{"compound": "B20 manganese monosilicide", "method": "PBE0", "spin moment of Mn [μB]": 3.38, "experiment": "ordered moment 0.4 μB (B20, for Mn, approximate, low-temperature helical phase)"}